{"formula": "Sr4SbPO", "sg": "I4mm, no. 107", "xc": "DFT-HSE06", "high-frequency dielectric constant ε_∞": 6.58, "refractive index n": 2.56, "refractive index anisotropy (Δn)": 0.061, "normal-incidence reflectivity from ε_∞": 0.193, "electronic polarisability [Å³ per formula unit]": 30.9}
{"formula": "CaBe2Ge2-type SrPd2Sb2", "case": "(101)-oriented surface, top layer a half layer of Sr, then a half layer of Sr and PdSb", "xc": "DFT-r2SCAN", "E_vac − E_F [eV]": 3.0}